First-principles data

phonons at Γ and the response to a field (r2SCAN) run on Ba3Sn2O7 (I4/mmm) finished: ε_s (AMSET input) = 17.2, effective polar optical phonon energy ħω_po = 54 meV
phonons at Γ and the response to a field (r2SCAN) run on copper vanadium telluride (P-43m, cubic) finished: ε_s (AMSET input) = 10.8, effective polar optical phonon energy ħω_po = 13 meV
phonons at Γ and the response to a field (r2SCAN) run on SrZrN2 (R-3m, rhombohedral) finished: ε_s (AMSET input) = 178.0, effective polar optical phonon energy ħω_po = 66 meV
phonons at Γ and the response to a field (r2SCAN+rVV10) run on stannite Cu2HgSiTe4 (I-42m) finished: ε_s (AMSET input) = 16.8, effective polar optical phonon energy ħω_po = 12 meV
phonons at Γ and the response to a field (r2SCAN) run on SrPt4As6 (R-3), temperature: 600, bands: hse06, carriers: electrons, doping: 19 finished: ε_s (AMSET input) = 23.5, effective polar optical phonon energy ħω_po = 18 meV
phonons at Γ and the response to a field (r2SCAN+rVV10) run on KAg3Sn4Si6As12 (R3m, rhombohedral), temperature: 300, bands: hse06, carriers: holes, doping: 19 finished: ε_s (AMSET input) = 17.0, effective polar optical phonon energy ħω_po = 14 meV
phonons at Γ and the response to a field (r2SCAN) run on CaRh2O4 (Pnma, orthorhombic) finished: ε_s (AMSET input) = 12.9, effective polar optical phonon energy ħω_po = 52 meV